Simulation summary

formula, space group, functional, result
ScNi4P2, P42/mnm, "phonons alone in r2SCAN, at 300 K", "electron MFP at 300 K (r²SCAN, incl. SOC correction if any) 4.0 nm; resistivity due to electron-phonon scattering at 300 K 44.31 micro-ohm cm"
Sr3Au4Ge4, Immm, "the Boltzmann equation for a metal (on r2SCAN's electron-phonon coupling, with PBEsol's spin-orbit correction)", "electron MFP at 300 K (r²SCAN, incl. SOC correction if any) 3.4 nm; resistivity due to electron-phonon scattering at 300 K 63.58 micro-ohm cm; 300 K resistivity of 8-nm-wide square nanowires from r2SCAN, corrected for spin-orbit interaction where applicable 63.5 micro-ohm cm; r2SCAN Drude scattering time τ of electrons at 300 K, including any SOC correction 5.7 fs; resistivity anisotropy ρ_max/ρ_min (r2SCAN, with any spin-orbit correction) 1.95; phonon-limited resistivity at 300 K along the most conductive direction (r2SCAN, with any spin-orbit correction) 48.71 micro-ohm cm"
A15 V3Sb, Pm-3n, "the Boltzmann equation for a metal (on r2SCAN's electron-phonon coupling, with PBEsol's spin-orbit correction)", "electron MFP at 300 K (r²SCAN, incl. SOC correction if any) 3.0 nm; r2SCAN electron-phonon resistivity at 300 K, SOC-corrected where applicable 129.02 micro-ohm cm; 300 K resistivity of 8-nm-wide square nanowires from r2SCAN, corrected for spin-orbit interaction where applicable 163.1 micro-ohm cm; Drude scattering time τ at 300 K 11.88 fs; resistivity anisotropy ρ_max/ρ_min (r2SCAN, with any spin-orbit correction) 1.00; phonon-limited resistivity at 300 K along the most conductive direction (r2SCAN, with any spin-orbit correction) 129.02 micro-ohm cm"
monoclinic HfZrNiP, P21/m, "the Boltzmann equation for a metal (on r2SCAN's electron-phonon coupling, with PBEsol's spin-orbit correction)", "electron MFP at 300 K (r²SCAN, incl. SOC correction if any) 5.8 nm; resistivity due to electron-phonon scattering at 300 K 39.06 micro-ohm cm; 300 K resistivity of 8-nm-wide square nanowires from r2SCAN, corrected for spin-orbit interaction where applicable 26.4 micro-ohm cm; r2SCAN Drude scattering time τ of electrons at 300 K, including any SOC correction 14.6 fs; resistivity anisotropy ρ_max/ρ_min (r2SCAN, with any spin-orbit correction) 5.42; phonon-limited resistivity at 300 K along the most conductive direction (r2SCAN, with any spin-orbit correction) 19.47 micro-ohm cm"
rhombohedral OsIr3Al4, R-3m, "the Boltzmann equation for a metal (on r2SCAN's electron-phonon coupling, with PBEsol's spin-orbit correction)", "electron MFP at 300 K (r²SCAN, incl. SOC correction if any) 80.9 nm; r2SCAN electron-phonon resistivity at 300 K, SOC-corrected where applicable 2.35 micro-ohm cm; 300 K resistivity of 8-nm-wide square nanowires from r2SCAN, corrected for spin-orbit interaction where applicable 23.7 micro-ohm cm; r2SCAN Drude scattering time τ of electrons at 300 K, including any SOC correction 72.4 fs; resistivity anisotropy ρ_max/ρ_min (r2SCAN, with any spin-orbit correction) 1.15; phonon-limited resistivity at 300 K along the most conductive direction (r2SCAN, with any spin-orbit correction) 2.25 micro-ohm cm"